Computed values

crystal	space group	case	method	remark	result
langasite-type TaGa3Ba3Si2O14	-	carriers: holes	HSE06 with spin-orbit coupling where it matters, averaged at 300 K, over all directions	-	average hole effective mass (HSE06) 4.80 m0
ordered Mg0.75Zn0.25O	Pmmm, #47	missing Zn atom, in the growth that favours it most	r2SCAN with HSE06 band edges	further charges may be stable	E_form at the VBM (q = +2) 4.41 eV; E_form at the VBM (q = -1) 4.07 eV; E_form at the VBM (q = -2) 5.34 eV
TiCaH4	R-3m, #166	on the lattice of SrTiH4	HISS	-	computed bandgap 0.00 eV
GdTi0.5Mn0.5O3	Pnma	random alloy	r2SCAN+U	-	mean nearest-neighbour Ti–O distance 1.99 Å; mean nearest-neighbour Mn–O distance 2.15 Å